{"compound": "Ni₉Sn₂S₂", "space_group": "I4̄m2, No. 119", "method": "r2SCAN", "product of resistivity and electron mean free path along the least favourable axis [×10⁻¹⁶ Ω m²]": 43.9}